HSE06 run on zinc-blende gallium nitride in #216 finished: volume of the conventional unit cell (Z = 4) = 90.96 Å³
r2SCAN+rVV10 run on RbClF₂ in #166 finished: volume of the conventional unit cell (hexagonal axes, Z = 3) = 299.0 Å³
r2SCAN run on HfTa₂Nb₃C₆ in #99 finished: volume of the conventional unit cell (12 atoms) = 136.6 Å³
r2SCAN run on Li₂RbPSe₄ in #121 finished: volume of the conventional unit cell (Z = 2) = 416.7 Å³, volume per atom = 26.04 Å³